Computed values

1. Ba4Ra2As3I3 [P-1]: DFT-PBEsol unit cell volume (12 atoms) 496.8 Å³
2. MgSc3Ir2 [P4/mmm]: DFT-r2SCAN unit cell volume (6 atoms) 116.6 Å³, volume per atom 19.43 Å³
3. ordered Rb0.5Li0.5MgF3 [P-31m]: DFT-r2SCAN unit cell volume (10 atoms) 149.7 Å³
4. Hf2TaZr3N6 [R32]: DFT-PBEsol unit cell volume (hexagonal axes) 410.3 Å³, number of formula units Z 3, volume per atom 11.40 Å³
5. 1T-titanium disulphide: r2SCAN+D3(BJ) unit cell volume 57.15 Å³, number of formula units Z 1
6. Cs7Th6Br6Cl25 [R-3]: r2SCAN+rVV10 unit cell volume (hexagonal axes, Z = 3) 3989 Å³
7. LaGeI [P-3m1]: DFT (LDA) unit cell volume (6 atoms) 182.2 Å³, volume per atom 30.36 Å³
8. americium disulfide (AmS2) [P21/m]: MS1 (remark: not the ground state) unit cell volume 120.7 Å³, number of formula units Z 2, volume per atom 20.12 Å³
9. ordered KI0.5Cl0.5 [P4/mmm]: LAK unit cell volume (4 atoms) 151.8 Å³
10. cadmium indium selenide (CdIn2Se4) [P3m1]: HSE06+D3 unit cell volume (Z = 1) 187.3 Å³
11. Hf2Zr2TiWN6 [C2]: vdW-DF-cx unit cell volume (Z = 2) 266.7 Å³
12. Sc5ZrAg4 [P4/mmm]: DFT-r2SCAN unit cell volume 206.9 Å³, number of formula units Z 1, volume per atom 20.69 Å³
13. PdGe4 [P3121]: PET-OMat-S (machine-learned potential) unit cell volume 285.2 Å³, number of formula units Z 3
14. dichlorodioxomolybdenum(VI) (MoO2Cl2) [Pmc21]: r2SCAN+rVV10 unit cell volume (Z = 2) 238.9 Å³, volume per atom 23.89 Å³
15. CsAgHfS3 [Cmcm]: r2SCAN+rVV10 unit cell volume (24 atoms) 593.3 Å³
16. 2H-gallium monosulfide: DFT (LDA) unit cell volume 166.6 Å³, number of formula units Z 4
17. MgCuGe [Pnma]: DFT-r2SCAN unit cell volume 192.0 Å³, number of atoms in the cell 12, volume per atom 16.00 Å³
18. SrSb4Te6I2 [C2221]: DFT-r2SCAN unit cell volume (52 atoms) 2051 Å³
19. Bi2Se2ICl [Cm]: PET-MAD-S 1.6+D3(BJ) (machine-learned potential) unit cell volume 781.7 Å³, number of formula units Z 4, volume per atom 32.57 Å³
20. alpha-titanium: DFT-PBEsol unit cell volume 33.36 Å³, number of atoms in the cell 2
21. Nb2S5 [I4/mmm]: DFT-PBEsol unit cell volume 470.2 Å³, number of atoms in the cell 14
22. TaZr2TiN4 [P4/mmm]: RPBE unit cell volume 91.41 Å³, number of atoms in the cell 8
23. Ba3CrS5 [P63/mcm]: DFT-r2SCAN unit cell volume (18 atoms) 449.3 Å³
24. OsSbS [P21/c]: DFT-r2SCAN unit cell volume (12 atoms) 223.9 Å³
25. Pt3Cu4Zn [Immm]: DFT-r2SCAN unit cell volume (16 atoms) 211.2 Å³
26. EuCuSF [P4/nmm]: DFT-r2SCAN unit cell volume (Z = 2) 130.6 Å³
27. Dy3Pd2In3 [Cmcm]: r2SCAN+rVV10 unit cell volume 739.5 Å³, number of formula units Z 4, volume per atom 23.11 Å³
28. Mn2AgTe4 [Fd-3m]: PET-OMat-S (machine-learned potential) unit cell volume 1544 Å³, number of formula units Z 8
29. NaInS2 [I41/amd]: DFT-PBE unit cell volume (16 atoms) 347.5 Å³
30. CaNiPdSi2 [I-4m2]: DFT-PBEsol unit cell volume (10 atoms) 160.3 Å³
31. In6CrO12 [R-3]: CHGNet 0.3.0 (machine-learned potential) unit cell volume (hexagonal axes, Z = 3) 707.5 Å³
32. MnCoPdNi [Pmmm]: MACE-MPA-0 (machine-learned potential) unit cell volume 51.39 Å³, number of atoms in the cell 4